Simulation summary

Q: What does r2SCAN+U give for MnZrTaO₆ in #102?
A: The electric field gradient Vzz at Mn is -9.15 ×10²¹ V/m², the ηQ(Mn) is 0.27, the magnitude of the Mn quadrupole coupling constant is 73.0 MHz, the highest Mn NQR frequency is 21.6 MHz, the electric field gradient Vzz at Zr is -7.78 ×10²¹ V/m² and the ηQ(Zr) is 0.21.

Task: estimate the DFT (r2SCAN) result for Sc₃CoCu₂ in #65.
Answer: electric field gradient Vzz at Co 1.55 ×10²¹ V/m², ηQ(Co) 0.55, magnitude of the Co quadrupole coupling constant 15.7 MHz, highest Co NQR frequency 3.26 MHz, electric field gradient Vzz at Cu 0.62 ×10²¹ V/m² and ηQ(Cu) 0.59

Task: estimate the DFT (r2SCAN) result for Ca₄Au₅Zn₂ in #10.
Answer: electric field gradient Vzz at Zn 5.76 ×10²¹ V/m², ηQ(Zn) 0.21, magnitude of the Zn quadrupole coupling constant 17.0 MHz and highest Zn NQR frequency 5.06 MHz

Task: estimate the DFT (r2SCAN) result for FeIr in #141.
Answer: electric field gradient Vzz at Fe -0.90 ×10²¹ V/m²